First-principles data

C15 TaV2 (Fd-3m, cubic) / RPBE / total magnetic moment 0.00 μB per formula unit
Cs2Hg3Te2Se2 (Iba2) / GGA-PBE / total magnetic moment per formula unit 0.00 μB
Cu4SI2 (C2) / r2SCAN+D4 / net moment 0.00 μB/formula unit
Mn1 Pt4 Zn3 (Pmmm, orthorhombic) / HISS (remark: another spin order may be lower) / magnetic moment 4.85 μB per formula unit